Q: What does r²SCAN give for CrMoF6 (Fm-3m)?
A: The crystal density is 3.56 g/cm³, the energy above the lowest-energy combination of other phases is 29 meV/atom and the cohesive energy is 4.63 eV per atom.

Q: What does r²SCAN give for TiWC2 (P63/mmc)?
A: The crystal density is 10.50 g/cm³, the cohesive energy is 7.57 eV per atom and the Fermi-level density of states is 0.09 per eV per atom.

Task: estimate the PBE+U result for BaFe2O4 (barium monoferrite) (Ama2).
Answer: crystal density 4.46 g/cm³
When BaFe2O4 (hexagonal, P63/mmc) is measured, the density is 4.78 g/cm³ (298 K, X-ray).

Task: estimate the r²SCAN result for SrCd2As2 (P-3m1).
Answer: crystal density 5.93 g/cm³, energy above the lowest-energy combination of other phases -92 meV/atom and cohesive energy 2.72 eV per atom